Computed values

[r2SCAN] hexagonal Al3FeGe2Sc3 (space group P-62m, No. 189): elastic constant (C11) = 198 GPa, elastic constant (C12) = 43.8 GPa, elastic constant (C13) = 60.3 GPa, elastic constant (C33) = 202 GPa, elastic constant (C44) = 101 GPa
[PBEsol] CaLa2Se4 (space group Fd-3m) (remark: without LO-TO splitting): top optical phonon = 194 cm-1
[HSE06] baddeleyite-type hafnium oxide, S_O-C_O (remark: a level of C_O–S_O may be missing): binding energy (positive if they attract) (Fermi level at mid-gap) = 1.99 eV, binding energy (positive if they attract) (Fermi level at the conduction band's bottom) = 0.13 eV, binding energy (positive if they attract) (between neutral defects) = 2.08 eV
[r2SCAN] orthorhombic BiCuS3Sr (space group Cmcm, No. 63): distance to the next valence band = 0.00 eV